Calculated properties

Formula  Space group  Theory  Result
Ba₃Au₈  Immm  r2SCAN meta-GGA  interband ε2 (0.5 eV) 49; interband ε2 (0.75 eV) 32; interband ε2 (1 eV) 24; interband ε2 (1.25 eV) 19; interband ε2 (1.5 eV) 19; interband ε2 (2 eV) 10
Hf₃Si₂  P4/mbm  B3LYP  formation energy -0.67 eV/atom